Calculated properties

| crystal | symmetry | functional | total magnetic moment per atom [μB per atom] |
|---|---|---|---|
| Nb3GaSi | Cmmm | DFT (r2SCAN) | 0.00 |
| Rb₃ScF₆ (rubidium hexafluoroscandate) | Fm3̄m | DFT (r2SCAN) | 0.00 |